Task: estimate the HSE06 result for C$_{14}$H$_2$F$_{10}$N$_2$ (space group No. 14).
Answer: calculated least direct gap 3.34 eV and calculated band gap with spin-orbit coupling 3.29 eV